Calculated properties

* Re3K2Se6 (#15): r²SCAN energy above hull 0.0 meV/atom, cohesive energy 4.39 eV/atom, density 6.77 g/cm³, formation energy with spin-orbit coupling -0.781 eV/atom
* Y6GeV5O24 (#2): r2SCAN+U bulk modulus 139 GPa
* Mg3Pd3In (R-3m): r²SCAN reflectance (450 nm) 39 %, reflectance (550 nm) 74 %, reflectance (633 nm) 81 %, reflectance (650 nm) 82 %
* IrMnNi2O8 (#65): r2SCAN+U site moments (Ni) 1.60 μB, site moments (Mn) -2.36 μB, site moments (Ir) -0.05 μB
* RhRu5Y6 (#71): r²SCAN elastic constant (C11) 182 GPa, elastic constant (C12) 70.8 GPa, elastic constant (C13) 103 GPa, elastic constant (C22) 216 GPa, elastic constant (C23) 70.0 GPa, elastic constant (C33) 184 GPa
* AlPd12Ti3 (#123): r²SCAN states at the Fermi level per eV per atom of its element (Ti 3d) 0.31, states at the Fermi level per eV per atom of its element (Pd 4d) 0.068, states at the Fermi level per eV per atom of its element (Al 3p) 0.14
* F-43m CuCl(110)/I-42d CuGaSe2(110) interface: r2SCAN+rVV10 with HSE06 band edges (remark: this method missed its lab check) valence offset (film less substrate) -0.35 eV, conduction offset (film less substrate) 0.65 eV
* InHgNa (#187): r²SCAN resistivity times mean free path along worst axis 19.1 ×10⁻¹⁶ Ω m²
* cinnabar (mercuric sulfide) (#154): HSE06+D3 (remark: doubtful: two programs disagree under rev-vdW-DF2) lattice constant a 4.280 Å; vs observed: a = 4.146, c = 9.497 Å (cinnabar)
* R-3 MgPdF6(01-12)/P42/nmc ZrO2(001) interface: r2SCAN+rVV10 with HSE06 band edges valence offset (film less substrate) -1.69 eV, conduction offset (film less substrate) -3.15 eV
* MnSbTe4 (#12): r2SCAN+rVV10 site moments (Mn) 3.72 μB
* PdCoZnO4 (#74): r2SCAN+U energy above hull 53 meV/atom, density 6.38 g/cm³
* Al4NiCo3 (#123): r²SCAN reflectance (450 nm) 38 %, reflectance (550 nm) 45 %, reflectance (633 nm) 48 %, reflectance (650 nm) 48 %
* InFe2La (#51): r²SCAN (remark: metallic, and in good metals electrons carry most of the heat) bulk over shear modulus 2.86, longitudinal sound speed 3.69 km/s, transverse sound speed 1.80 km/s, mean sound speed 2.02 km/s, Debye temperature 219 K, minimum lattice thermal conductivity 0.54 W/(m K)
* Y2SnTe (I41/amd): r2SCAN+rVV10 reflectance (450 nm) 37 %, reflectance (550 nm) 39 %, reflectance (633 nm) 39 %, reflectance (650 nm) 39 %
* L12 uranium trialuminide: r²SCAN interband ε2 (0.5 eV) 20, interband ε2 (0.75 eV) 31, interband ε2 (1 eV) 41, interband ε2 (1.25 eV) 29, interband ε2 (1.5 eV) 24, interband ε2 (2 eV) 18
* Ba2HFCl2 (#115), in the Sr2HFCl2 lattice: SevenNet-l3i5+D3(BJ) (machine-learned potential) lowest optical phonon at the zone centre (negative if imaginary) 75.01 cm⁻¹
* TiHf2C3 (#139): vdW-DF2 volume 12 Å³ per atom
* HfPr3Sb5 (#193): r²SCAN ratio of the second-greatest to the greatest of the three principal plasma energies 0.39, share of sunlight that a flat surface absorbs 49 %, transmittance of daylight through a film 200 nm thick 0.00 %, plasmonic quality −ε1/ε2 at 555 nm 0.00, reflectance at 555 nm 52 %, contrast of the reflectance between polarisations at 555 nm 4 points
* P63/mmc MoS2(0001) covered by Fm-3m LaMg3(111): r2SCAN+rVV10 with HSE06 band edges (remark: this method failed a lab check: a barrier's change between two metals on one substrate) electron barrier 0.49 eV, hole barrier 0.96 eV
* C24H44Cu2O10 (#2): r2SCAN+rVV10 magnetic moment 0.0 μB per atom
* Ir3Rh2La (#191): r²SCAN nearest neighbours (Rh–Ir) 2.65 Å, nearest neighbours (La–Rh) 3.06 Å
* LaCsS2 (#166), n-type carriers: HSE06 + spin-orbit coupling Seebeck coefficient at 300 K (doping 1e+18 per cm³) -527 μV/K, Seebeck coefficient at 300 K (doping 1e+19 per cm³) -330 μV/K, Seebeck coefficient at 300 K (doping 1e+20 per cm³) -148 μV/K, Seebeck coefficient at 300 K (doping 1e+21 per cm³) -39 μV/K
* B3 beryllium telluride, carriers: holes: PBEsol, with the gap widened to HSE06's electronic permittivity with the gap widened to HSE06's 6.9, static permittivity with the gap widened to HSE06's 7.7